DFT results

According to r2SCAN+U+rVV10, Cs2NaVCl6 [Fm-3m] has a magnetisation μ<sub>0M</sub> of 0.086 T.
At the r2SCAN+rVV10 level, BaIrBi<sub>3</sub> [Pmn2<sub>1</sub>, orthorhombic] shows a Bi 6p PDOS per atom integrated over occupied states of 3.5 and a band center ε_6p − E<sub>F</sub> of occupied Bi states of -2.94 eV.
At the HSE level, CuAs<sub>2</sub>Cl [R3m, rhombohedral] shows a computed direct band gap of 1.77 eV and a computed SOC-corrected band gap of 0.99 eV.
At the r2SCAN+rVV10 level, Cr<sub>2</sub>NbN<sub>2</sub> [C2/m, monoclinic] shows an E<sub>f</sub> of -0.6 eV per atom.